| formula | space group | system | method | mean nearest-neighbour (NN) spacing [Å] | slab thickness d between the centres of the outermost atoms [Å] | shortest interatomic distance d_min [Å] |
|---|---|---|---|---|---|---|
| (100)-oriented ordered GaP₀.₈Sb₀.₂ surface | #82 | film thickness 4.4 Å | r2SCAN meta-GGA | 2.375 | 3.785 | 2.150 |